First-principles data

Formula & Symmetry & Case & Theory & Remark & Result \\
\hline
film of rhombohedral Bi4Se3(0001) on rhombohedral MoS2(0001) & - & - & r2SCAN+rVV10 & this method failed a lab check: work of separation & interfacial work of separation 0.30 J/m2 \\
Heusler HfPd2Al & - & - & PET-OMAD-S (machine-learned potential) & - & K_0 158 GPa \\
Ca3Ce2TiP6 & C2/m & - & DFT-r2SCAN & - & electron effective mass at 5° from [101] 0.55 m_0; electron effective mass along b 0.71 m_0; electron effective mass at 5° from [10−1] 1.1 m_0 \\
ferruccite (sodium fluoroborate) & - & p-type transport & HSE06 + spin-orbit coupling & The holes are so heavy that they may hop rather than move in bands, which the calculation assumes & Seebeck coefficient at room temperature and a carrier concentration of 1e+18 cm⁻³ 824 uV/K; Seebeck coefficient at room temperature and a carrier concentration of 1e+19 cm⁻³ 625 uV/K; Seebeck coefficient at room temperature and a carrier concentration of 1e+20 cm⁻³ 428 uV/K; Seebeck coefficient at room temperature and a carrier concentration of 1e+21 cm⁻³ 235 uV/K \\
Ca3Bi2 & R-3c & - & DFT-HSE06 & - & calculated minimum direct energy gap 1.303 eV \\
CuAlCl4 & Pna21 & - & r2SCAN+rVV10 & - & root-mean-square displacement of Cu along one axis at 298 K 0.189 Å; root-mean-square displacement of Al along one axis at 298 K 0.139 Å; root-mean-square displacement of Cl along one axis at 298 K 0.165 Å \\
SbB3N4 & Amm2 & - & GFN1-xTB (tight binding) & - & lowest zone-center optical phonon frequency (negative if imaginary) 39.92 cm⁻¹ \\
TiCoAs & Pnma & - & r2SCAN + spin-orbit coupling & The undoped crystal's own electrons and holes change the coefficient by 10 μV/K or more up to 10²¹ per cm³ at 300 K, up to 10²¹ at 600 K and up to 10²¹ at 900 K, and the second set's often at heavier doping and lower temperature too. Those values, of which some even have their sign reversed, hang on the overlap, and on giving electrons and holes the same relaxation time. r2SCAN can close a real gap. HSE06 gives these bands no gap & ratio of c-axis electrical conductivity to relaxation time at room temperature without doping 17 ×10¹⁸ per Ω m s; ratio of c-axis electrical conductivity to relaxation time at 600 K without doping 26 ×10¹⁸ per Ω m s; ratio of c-axis electrical conductivity to relaxation time at 900 K without doping 33 ×10¹⁸ per Ω m s \\
Rb4AuICl2 & P2/m, #10 & - & r2SCAN+rVV10 & - & closest Rb–Cl contact distance 3.27 Å; closest Rb–Au contact distance 3.48 Å; closest Rb–I contact distance 3.55 Å \\
RuPd & P4/nmm, #129 & - & PBEsol+SOC & - & density of states N(E) averaged over approximately E_F ± 0.2 eV 1.053 states/eV per atom; average electron speed at the Fermi level 4.425 10⁵ m/s \\
InGa5Al2P2As6 & Fmm2, #42 & -1.5% biaxial strain in the (001) plane & DFT-HSE06 & - & calculated minimum direct energy gap 1.709 eV \\
Sr2ZnGa3 & Fmmm & - & DFT-r2SCAN & - & luminous transmittance of a 10 nm thick film 55 %; hyperbolic window width 0.00 eV; average interband ε₂ between 800 and 2500 nm 22 \\
film of cubic Fe(111) on cubic BAs(111)A, fit 3 & - & - & r2SCAN+rVV10 & this method failed a lab check: work of separation & interfacial work of separation 3.57 J/m2 \\
rubidium pentasulfide (Rb2S5) & P212121, #19 & - & r2SCAN+rVV10 & - & S–S nearest-neighbor distance 2.05 Å; closest Rb–S contact distance 3.27 Å \\
AmMoO4 & C2/c, #15 & - & DFT-HSE06 & - & largest magnitude of the magnetisation integrated over one Am-centred atomic sphere 5.48 Bohr magnetons; largest magnitude of the magnetisation integrated over one Mo-centred atomic sphere 0.50 Bohr magnetons \\
orthorhombic NaMgF3(010)/orthorhombic Bi2TeO5(100) heterojunction & - & - & r2SCAN+rVV10 with HSE06 band edges & - & valence band offset of NaMgF3 with respect to Bi2TeO5 -3.11 eV; conduction band offset of NaMgF3 with respect to Bi2TeO5 3.41 eV \\